PBEsol gives Mg₃TiNi₄(110) surface in P4/mmm (10.5 Å film) an electron work function of 4.06 eV.
r2SCAN gives the (0001) face of Cr₂Te₃ (chromium(III) telluride) in P-31c (terminated by 3 Te, with Cr beneath) an electron work function of 5.57 eV.